We ran r²SCAN on LaO₄Sr [Cm] and found that its cell volume is 193.7 Å³ and its number of formula units Z is 2.